Computed values

At the r²SCAN+rVV10 level, C5H9N3O2 in P21/c shows an electron mass (along a) of 1.0 m_e, an electron mass (along b) of 3.1 m_e and an electron mass (normal to the ab plane) of 33 m_e.

At the r²SCAN+U level, Mg₂HfVO₆ (magnesium hafnium vanadium oxide) in P1 shows an electron mass (at 13° from [1−11]) of 3.3 m_e, an electron mass (at 13° from [11−1]) of 6.1 m_e and an electron mass (at 14° from [1−1−1]) of 19 m_e.

According to r²SCAN+rVV10, hexagonal Rb₃Bi has an electron mass (in the ab plane) of 0.14 m_e and an electron mass (along c) of 0.085 m_e.

According to r²SCAN+rVV10, C12H10N2O3 in P-1 has an electron mass (at 4° from b) of 4.8 m_e and an electron mass (at 7° from the normal to the bc plane) of 25 m_e.

According to DFT (r2SCAN), BaZn(SeO₃)₂ in P2₁/c has an electron mass (at 10° from the normal to the bc plane) of 5.5 m_e, an electron mass (at 10° from c) of 8.2 m_e and an electron mass (along b) of 8.5 m_e.

At the r²SCAN+U+rVV10 level, CsNiSbCl₆ in P312 shows an electron mass (in the ab plane) of 20 m_e and an electron mass (along c) of 24 m_e.

According to DFT (r2SCAN), Ba2CaB6O12 in R-3 has an electron mass (in the ab plane) of 0.71 m_e and an electron mass (along c) of 0.42 m_e.

At the r²SCAN+rVV10 level, C₁₈H₂₀N₈NiO₂ in P1̄ shows an electron mass (at 6° from a) of 2.1 m_e and an electron mass (at 17° from c) of 7.1 m_e.

According to r²SCAN+rVV10, Ge2SiSe6 in C2/c has an electron mass (at 2° from the normal to the bc plane) of 0.39 m_e, an electron mass (along b) of 0.48 m_e and an electron mass (at 2° from c) of 3.6 m_e.

At the r²SCAN+rVV10 level, LiGaHfBr₆ (lithium gallium hafnium bromide) in P3̄1c shows an electron mass (in the ab plane) of 1.1 m_e and an electron mass (along c) of 0.79 m_e.

According to DFT (r2SCAN), Li4Y3BiSe8 in R-3m has an electron mass (in the ab plane) of 0.57 m_e and an electron mass (along c) of 0.73 m_e.

At the DFT (r2SCAN) level, melilite-type Eu₂MgSi₂O₇ shows an electron mass (in the ab plane) of 0.49 m_e and an electron mass (along c) of 0.56 m_e.

According to r²SCAN+rVV10, AgAlSiSe₄ in I4̄ has an electron mass (in the ab plane) of 0.21 m_e and an electron mass (along c) of 0.56 m_e.

At the r²SCAN+rVV10 level, PtSeO₃ in C2/m shows an electron mass (along b) of 0.71 m_e, an electron mass (at 7° from [10−1]) of 1.0 m_e and an electron mass (at 6° from [101]) of 5.2 m_e.

At the r²SCAN+rVV10 level, LaTeCl in Pnma shows an electron mass (along b) of 0.44 m_e, an electron mass (along a) of 0.52 m_e and an electron mass (along c) of 0.74 m_e.

According to DFT (r2SCAN), YNiIO₆ in P312 has an electron mass (in the ab plane) of 0.79 m_e and an electron mass (along c) of 0.62 m_e.

According to r²SCAN+U, MnSn₂O₆ (manganese tin oxide) in P4₂/mnm has an electron mass (in the ab plane) of 0.47 m_e.

According to r²SCAN+rVV10, NaSbTe2 in R-3m has an electron mass (in the ab plane) of 0.13 m_e and an electron mass (along c) of 0.86 m_e.

According to r²SCAN+rVV10, C₆H₈CdI₂N₄ in C2/c has an electron mass (along b) of 0.76 m_e and an electron mass (at 24° from c) of 15 m_e.

At the r²SCAN+U level, GeVF₅ in C2/c shows an electron mass (along c) of 2.5 m_e.

At the r²SCAN+rVV10 level, LiSrAlSb2 in P3m1 shows an electron mass (in the ab plane) of 0.085 m_e and an electron mass (along c) of 0.31 m_e.

At the r²SCAN+rVV10 level, NaZn2InTe4 in I-42m shows an electron mass (in the ab plane) of 0.15 m_e and an electron mass (along c) of 0.16 m_e.

According to r²SCAN+rVV10, C₁₆H₁₈N₄Na₂O₁₂V₂ in P1̄ has an electron mass (at 18° from [110]) of 0.34 m_e and an electron mass (at 21° from [1−10]) of 5.2 m_e.

According to r²SCAN+rVV10, MgAs2Se4 in R-3m has an electron mass (in the ab plane) of 0.13 m_e and an electron mass (along c) of 1.8 m_e.